Simulation summary

hexagonal NbNi₃ (P6₃/mmc, #194) by HSEsol → θD from elastic constants 494.9 K
LaPd7Bi2 (I4/mmm) by r2SCAN → color coordinate L* 78, a* coordinate in CIELAB color space 1, b* (CIELAB color) 1, CIELAB chroma C* 2
Ba4Cu3Ge20 (Pm-3n) by PBE+D3 → ΔEf -0.31 eV atom⁻¹
monoclinic Ag₂CdSnSeS₃ (Cm, #8), V_{Ag} center, at the allowed chemical potentials that minimize its formation energy by r2SCAN+rVV10 with HSE06 band edges → defect formation energy E^f for a mid-gap Fermi level 0.54 eV
β-CaCu (Pnma) by r2SCAN → DOS at the Fermi level 0.48 per eV per atom
beta-trigermanium tetranitride, O_{N} center, 2c site (1/3, 2/3, 0.25) by r2SCAN with HSE06 band edges → 0–0 transition energy for hole capture starting from charge state -1 2.45 eV, relaxation energy E_rel (hole capture, initial charge -1) 0.88 eV, mean phonon energy Eph for capture of a hole by the -1 charge state 54 meV, S (Huang–Rhys, lower bound) for h⁺ capture at q = -1 16.2, classical activation barrier to radiationless hole capture at a centre of charge -1 0.70 eV, peak emission energy Eem for hole capture at charge -1 (if radiative) 1.57 eV
SrAg3F6 (Cmmm) by r2SCAN → energy above the convex hull 57 meV atom⁻¹, cohesive energy Ec 3.65 eV atom⁻¹, crystal density 5.18 g/cm3
monoclinic Ti₃Co₄As₄ (Pm, #6) by r2SCAN → B0 148 GPa
Ni2Cu4Al (R3m), -1.6% biaxial strain in the (0001) plane by PBEsol → strain perpendicular to the (0001) plane 1.030 %
Cs2KMoBrF5 (I4mm), -3% biaxial strain in the (001) plane by CHGNet 0.3.0+D3(BJ) (machine-learned potential) → E_strain 6.505 meV atom⁻¹, average of the two in-plane principal stresses (tension taken as positive) -1.344 GPa
tetragonal Cs₂TlCd₂Br₇ (I4/mmm, #139) by r2SCAN+rVV10 → electron effective mass in the ab plane 0.28 mₑ, electron m* (∥ c) 1.8 mₑ
Co3MnO8 (R-3m), at 600 K by r2SCAN+U+rVV10 → lattice thermal conductivity 48 W/m-K, isotopically pure lattice thermal conductivity 48 W/m-K, lattice thermal conductivity at a crystallite size of 100 nm 30 W/m-K, phonon thermal diffusivity Dph 13 mm²/s, isochoric heat capacity per unit volume 3.70 MJ/(m³ K), mode-heat-capacity-weighted average anharmonic linewidth as a percentage of frequency 0.76
(110)-oriented tetragonal Pt₃Ag₅ surface (P4/mmm, #123), 5.9 Å slab by PBEsol → theoretical energy band gap 0.00 eV
Hf2TiN2 (C2/m) by r2SCAN → crystal density 11.04 g/cm3, energy above the lowest-energy combination of other phases 28 meV atom⁻¹, cohesive energy Ec 7.01 eV atom⁻¹, DOS at EF 0.37 per eV per atom
Cu2ZnSiSe2S2 (Fmm2) by r2SCAN → stiffness matrix element C44 44.4 GPa, stiffness matrix element C55 48.1 GPa, stiffness matrix element C66 21.5 GPa
Cr(BF4)F (C2/c) by r2SCAN+U shifted to the HSE06 gap → refractive index n (λ → ∞) 1.37, electronic dielectric constant 1.87, n(589 nm) 1.37, Δn (long-wavelength limit) 0.044, birefringence at a wavelength of 589 nm 0.048, Abbe no. 83
half-Heusler ZrPdGe by LDA → theoretical smallest valence-to-conduction band gap at the same k-point 1.233 eV
AgNiF4 (Cmmm) by r2SCAN → avg. spin mag. moment per Ag (own + induced) 0.75 Bohr magnetons, avg. spin mag. moment per Ni (own + induced) 1.75 Bohr magnetons
Ta2FeNi (Amm2) by r2SCAN → ΔEf -0.07 eV atom⁻¹
GaN covered by a-Zr₀.₆Ti₀.₄O₁.₂₂N₀.₅₂ by r2SCAN with hybrid band edges (remark: a learned potential made the glass) → valence band offset (hole barrier) 0.043 eV
tetragonal MgAg₆Sn₂ (P4₂/mnm, #136) by r2SCAN → volume per atom 18.9 Å³ per atom
orthorhombic BiCuSnS₄ (Imma, #74) by r2SCAN → DOS at the Fermi level 0.032 per eV per atom
orthorhombic ScIrGa₂ (Cmcm, #63), +3% strain applied along the [010] axis by r2SCAN (remark: without LO-TO splitting) → maximum zone-center phonon frequency (no LO-TO splitting) 240 cm^-1
monoclinic KNdGeS₄ (P2₁, #4) by r2SCAN+rVV10 → volume per atom 25.7 Å³ per atom